Calculated properties

r2SCAN+rVV10 shifted to the HSE06 gap run on LiGeN (space group No. 186) finished: long-wavelength refractive index = 2.64, ε∞ = 6.98, n at 589 nm = 2.88, long-wavelength birefringence = 0.337, optical anisotropy Δn (589 nm) = 0.454, E_onset (direct absorption, α = 1/μm) = 3.15 eV
r2SCAN shifted to the HSE06 gap run on K2Te2O5 (potassium pyrotellurite) (space group No. 14) finished: long-wavelength refractive index = 1.87, ε∞ = 3.50, n at 589 nm = 1.92, long-wavelength birefringence = 0.088, optical anisotropy Δn (589 nm) = 0.097, Vd = 26
r2SCAN+U shifted to the HSE06 gap run on RuPaCrO6 (space group No. 163) finished: long-wavelength refractive index = 2.79, ε∞ = 7.78, long-wavelength birefringence = 0.116, optical anisotropy Δn (589 nm) = 0.725, E_onset (direct absorption, α = 1/μm) = 1.69 eV
r2SCAN+rVV10 shifted to the HSE06 gap run on MnPb5S6 (space group No. 12) finished: long-wavelength refractive index = 3.46, ε∞ = 12.0, n at 589 nm = 4.30, long-wavelength birefringence = 0.046, optical anisotropy Δn (589 nm) = 0.139, E_onset (direct absorption, α = 1/μm) = 1.63 eV
r2SCAN shifted to the HSE06 gap run on Tb3PmN4 (space group No. 13) finished: long-wavelength refractive index = 3.33, ε∞ = 11.1, n at 589 nm = 2.82, long-wavelength birefringence = 0.014, optical anisotropy Δn (589 nm) = 0.016, E_onset (direct absorption, α = 1/μm) = 0.94 eV
r2SCAN+rVV10 shifted to the HSE06 gap run on C7H5FeNO5 (space group No. 14) finished: long-wavelength refractive index = 2.14, ε∞ = 4.60, n at 589 nm = 1.22, long-wavelength birefringence = 0.772, optical anisotropy Δn (589 nm) = 0.780, E_onset (direct absorption, α = 1/μm) = 1.54 eV
r2SCAN+rVV10 shifted to the HSE06 gap run on MgAg2P2S6 (space group No. 15) finished: long-wavelength refractive index = 2.44, ε∞ = 5.95, n at 589 nm = 2.56, long-wavelength birefringence = 0.308, optical anisotropy Δn (589 nm) = 0.357, Vd = 16
r2SCAN shifted to the HSE06 gap run on BeCe2S4 (space group No. 11) finished: long-wavelength refractive index = 2.46, ε∞ = 6.03, n at 589 nm = 2.63, long-wavelength birefringence = 0.136, optical anisotropy Δn (589 nm) = 0.241, E_onset (direct absorption, α = 1/μm) = 1.93 eV
r2SCAN shifted to the HSE06 gap run on CoK2RbH6 (space group No. 225) finished: long-wavelength refractive index = 1.71, ε∞ = 2.93, n at 589 nm = 1.74, Vd = 33, E_onset (direct absorption, α = 1/μm) = 5.29 eV, computed onset energy in excess of the band gap Eg = 0.71 eV
r2SCAN+rVV10 shifted to the HSE06 gap run on ZrS2Cl2 (space group C2/m) finished: long-wavelength refractive index = 2.25, ε∞ = 5.06, n at 589 nm = 2.36, long-wavelength birefringence = 0.080, optical anisotropy Δn (589 nm) = 0.100, E_onset (direct absorption, α = 1/μm) = 3.03 eV
r2SCAN shifted to the HSE06 gap run on RhBa3O6 (space group No. 12) finished: long-wavelength refractive index = 2.57, ε∞ = 6.60, n at 589 nm = 3.14, long-wavelength birefringence = 0.122, optical anisotropy Δn (589 nm) = 0.424, E_onset (direct absorption, α = 1/μm) = 1.62 eV
r2SCAN+rVV10 shifted to the HSE06 gap run on Bi2AgCsO4 (space group No. 12) finished: long-wavelength refractive index = 2.12, ε∞ = 4.51, n at 589 nm = 2.21, long-wavelength birefringence = 0.189, optical anisotropy Δn (589 nm) = 0.217, Vd = 16
r2SCAN shifted to the HSE06 gap run on Na4Y3BiO8 (space group R-3m) finished: long-wavelength refractive index = 1.94, ε∞ = 3.78, n at 589 nm = 1.99, long-wavelength birefringence = 0.115, optical anisotropy Δn (589 nm) = 0.121, Vd = 27
r2SCAN+rVV10 shifted to the HSE06 gap run on SrXe3F18P2 (space group No. 12) finished: long-wavelength refractive index = 1.54, ε∞ = 2.37, n at 589 nm = 1.56, long-wavelength birefringence = 0.125, optical anisotropy Δn (589 nm) = 0.136, Vd = 47
r2SCAN+rVV10 shifted to the HSE06 gap run on RuRb2Cl4F2 (space group No. 12) finished: long-wavelength refractive index = 1.77, ε∞ = 3.13, n at 589 nm = 1.82, long-wavelength birefringence = 0.145, optical anisotropy Δn (589 nm) = 0.178, E_onset (direct absorption, α = 1/μm) = 3.48 eV
r2SCAN+rVV10 shifted to the HSE06 gap run on YDy2Na3Te6 (space group No. 12) finished: long-wavelength refractive index = 2.61, ε∞ = 6.80, n at 589 nm = 2.93, long-wavelength birefringence = 0.168, optical anisotropy Δn (589 nm) = 0.301, E_onset (direct absorption, α = 1/μm) = 2.88 eV